Simulation summary

Formula, Symmetry, Theory, Result
Ca2SnBr6, R-3m, "an estimate of Ce³⁺'s light (r2SCAN+U ΔSCF and a learned potential's force constants, scaled to measurement)", estimated energy of Ce³⁺'s 5d-4f emission 3.09 eV
ZrTaSiBO8, I-4m2, hybrid DFT (HSE06), calculated band gap 4.96 eV